Simulation summary

We ran HSE06 on Au1 Ni1 Ta2 (P4mm) and found that its calculated energy gap is 0.00 eV.
When Au1 Ga4 Pt1 (P4/mmm) is calculated with r2SCAN, the calculated energy gap is 0.00 eV.
When Ag3 Cl2 F6 Sn1 (C2/m) is calculated with HSE06, the calculated energy gap is 0.00 eV.
When Sr3Pd2O5 (Immm) is calculated with HSE06, the calculated energy gap is 1.47 eV.
When Er1 N3 Tb2 (P-3m1) is calculated with HSE06 (remark: 4f levels left out), the calculated energy gap is 0.83 eV.
We ran PBE0 on thallium vanadium sulfide (Tl3VS4) (I-43m) (on the r2SCAN+rVV10 structure) and found that its calculated energy gap is 3.43 eV. Experiment gives it a band gap of 1.76 eV (cubic, photoconductivity).
We ran PBEsol on Mg2 Na1 P2 Rb1 (P4mm) and found that its calculated energy gap is 1.23 eV.
We ran DD-r2SCANH on Cd4SiGe3N8 (P-4) and found that its calculated energy gap is 2.59 eV.